Simulation summary

- Sr2CoO4 [Cmce]: r2SCAN+U average volume per atom 13.1 Å^3/atom
- Bi2MgO5 [Cmcm]: r2SCAN meta-GGA unscreened free-carrier plasma energy ħω_p 2.95 eV, minimum unscreened ħω_p over polarizations 0.77 eV, lowest plasmon energy 1.95 eV, extent of the optically clear region above the plasmon energy 0.37 eV, solar absorptance at zero transmittance 68 %, luminous transmittance of a 10 nm thick film 89 %